Computed values

At the HSE06 + spin-orbit coupling level, hole carriers in Bi4Ge3O12 in I-43d, #220 shows a thermopower at 900 K for a doping level of 1e+18 cm⁻³ of 760 μV K⁻¹, a thermopower at 900 K for a doping level of 1e+19 cm⁻³ of 562 μV K⁻¹, a thermopower at 900 K for a doping level of 1e+20 cm⁻³ of 364 μV K⁻¹ and a thermopower at 900 K for a doping level of 1e+21 cm⁻³ of 167 μV K⁻¹.